First-principles data

HZO in #7, Zr-site Al adjacent to Hf-site Si, chemically ordered alloy; HSE06 hybrid DFT (remark: the host may rearrange around Al_Zr–Si_Hf(+1); the host may rearrange around Al_Zr–Si_Hf(+2)); ε(+2/+1) − E_v 0.78 eV; E_c − ε(+2/+1) 4.81 eV
Zn2GaPN4 in #82, native Ga interstitial; HSE06 hybrid DFT; ε(+1/0) − E_v 3.40 eV; E_c − ε(+1/0) 0.48 eV
barium metaniobate in #55, native O interstitial; DD-RSH-CAM; ε(+2/0) − E_v 2.04 eV; E_c − ε(+2/0) 3.09 eV; ε(0/-2) − E_v 3.08 eV; E_c − ε(0/-2) 2.05 eV
corundum (alumina), Al-site Hf adjacent to Al-site La; HSE06 hybrid DFT (remark: some electrons of Hf_Al–La_Al(-2) may be the host's own; the host may rearrange around Hf_Al–La_Al(-2)); ε(-1/-2) − E_v 7.83 eV; E_c − ε(-1/-2) 0.28 eV
BaNb2O4 in #57, O-site F, crystallographic site 4d, (x, y, z) = (0.49, 0.85, 0.25); HSE06 hybrid DFT; ε(+1/-1) − E_v 0.24 eV; E_c − ε(+1/-1) 1.22 eV
HoCuS2 in Pnma, F on S's site, site 4c at 0.3 0.25 0.26; r²SCAN with HSE06 band edges (remark: 4f levels left out); ε(+1/-1) − E_v 2.31 eV; E_c − ε(+1/-1) 0.31 eV
chalcopyrite lithium aluminum telluride, Te antisite on the Al site; r²SCAN+rVV10 with HSE06 band edges; ε(-1/-2) − E_v 2.44 eV; E_c − ε(-1/-2) 0.64 eV; ε(-2/-3) − E_v 2.67 eV; E_c − ε(-2/-3) 0.41 eV
magnesium cyanamide in #166, interstitial Cu atom; HSE06 hybrid DFT; ε(+1/-1) − E_v 3.79 eV; E_c − ε(+1/-1) 1.29 eV
K2Te in Fm-3m, F on Te's site; DD-RSH-CAM; ε(+1/0) − E_v 2.99 eV; E_c − ε(+1/0) 1.25 eV; ε(0/-1) − E_v 3.91 eV; E_c − ε(0/-1) 0.33 eV
Zn2SnSe4 in #82, Zn-site Sm, 2a (0, 0, 0); HSE06 hybrid DFT (remark: 4f levels left out); ε(+1/0) − E_v 1.75 eV; E_c − ε(+1/0) 0.02 eV
Ga2GeO5 in Cmcm, interstitial H; HSE06 hybrid DFT (remark: further charges may be stable); ε(+1/-1) − E_v 4.46 eV; E_c − ε(+1/-1) 0.08 eV
Cd4SeS3 in R3m, S vacancy, site 3a at 0 0 0.56; HSE06 hybrid DFT (remark: further charges may be stable); ε(+2/0) − E_v 1.10 eV; E_c − ε(+2/0) 0.61 eV